TiHfI<sub>8</sub> [P2]; PBE+D3(BJ); unit cell volume (10 atoms) 381.2 Å³
MnRbO<sub>2</sub> [P2<sub>1</sub>/m]; r2SCAN+rVV10; cell volume V 121.6 Å³; number of atoms in the cell 8
Pb3CdSe2Te2 [R3m]; OFR2; cell volume (hexagonal axes, Z = 3) 703.4 Å³; volume per atom 29.31 Å³
GaSr [R-3m]; r2SCAN+rVV10; unit cell volume (hexagonal axes) 406.0 Å³; number of atoms in the cell 12
CrVP<sub>2</sub>Se<sub>8</sub> [C2]; r2SCAN+rVV10; unit cell volume 569.8 Å³; number of atoms in the cell 24
Ga6PAs5 [Cm]; GFN1-xTB (tight binding); cell volume 570.3 Å³; number of atoms in the cell 24
Nb<sub>3</sub>Hf<sub>5</sub>Sc<sub>2</sub>C<sub>10</sub> [C2/m]; DFT-r2SCAN; volume of the conventional unit cell 483.2 Å³; number of atoms in the cell 40; volume per atom 12.08 Å³
MgTiPtIr [F-43m]; r2SCAN+SOC; unit cell volume (Z = 4) 241.4 Å³